Simulation summary

| Crystal | Space group | Case | Functional | Remark | Result |
|---|---|---|---|---|---|
| Ge/ZnSeTe (62.5% Te) interface (substrate: In₀.₃₁₂₅Al₀.₂₅Ga₀.₄₃₇₅As(110)) | - | - | HSE06 + spin-orbit coupling | - | valence band offset (Ge relative to ZnSe₀.₃₇₅Te₀.₆₂₅) 0.885 eV; calculated Eg(Ge) 0.201 eV |
| YPd7Si2 | I4/mmm | - | SCAN+rVV10 | - | DOS within ~0.4 eV of EF 0.286 states/eV per atom |
| PtRhO₂ | R3̄m, #166 | - | r2SCAN meta-GGA | - | L* 70; CIELAB a* 0.00; yellowness (b*) 4; chroma (C*ab) 4 |
| LiNbO3-type NiTiO₃ | - | absolute temperature 600 K | r2SCAN+U | - | phonon frequency at which cumulative κ_lat reaches 50% of the total 95 cm^-1; phonon frequency at which cumulative κ_lat reaches 90% of the total 248 cm^-1 |
| Ca₄MgSe₅ | R3̄m, #166 | (101̄4) surface plane, Se (out of CaSe) termination above Ca (out of CaSe), Se (out of CaSe), Ca (out of CaSe) and MgSe | r2SCAN+rVV10 | - | displacement of surface selenium atoms away from the middle of the slab -0.59 Å |
| Bi₂SnTe₄ | R3̄m, #166 | absolute temperature 300 K | r2SCAN+rVV10 | - | median heat-carrier MFP 14 nm; median group velocity of heat-carrying phonons 1.2 km s⁻¹; median lifetime of heat-carrying phonons 12 ps |
| wolframite-type ScTaO₄ | - | Scᵢ | HSE06 hybrid DFT | - | full width at half maximum of the emission band at 300 K for hole capture at charge +2 0.56 eV |
| MgHfCu₂ | P4/mmm, #123 | - | r2SCAN meta-GGA | - | wavelength of the dip in reflectivity 400 nm; reflectivity at the dip wavelength 35 % |
| Cs₂KBr₃ | P3̄m1, #164 | - | r2SCAN+rVV10 | - | mean Cs Bader volume 40.5 Å³; mean K Bader volume 22.9 Å³; mean Br Bader volume 48.4 Å³ |
| TaRhIrGa | I4̄m2, #119 | - | r2SCAN meta-GGA | - | interband ε2 averaged over 800–2500 nm 28 |
| MgLa₄Ga | P4/mmm, #123 | - | AM05 | doubtful | DOS within ~0.2 eV of EF 1.324 states/eV per atom |
| UAgP2 | I4/mmm | - | HISS | - | total magnetic moment per atom 0.55 Bohr magnetons per atom |